Calculated properties

r²SCAN run on YFe2Si2 [I4/mmm, tetragonal] finished: unit cell volume (10 atoms) = 156.0 Å³
r²SCAN run on Ca2P2O7·2H2O [P-1] finished: cell volume = 373.7 Å³, number of atoms in the cell = 34